Simulation summary

LiBeVO4 (space group I-4) by r²SCANh -> magnetic moment per formula unit 0.00 μB
palladium tungsten nitride (PdW₂₃N₄₈) (space group C222) by r2SCAN -> magnetic moment per formula unit 0.00 μB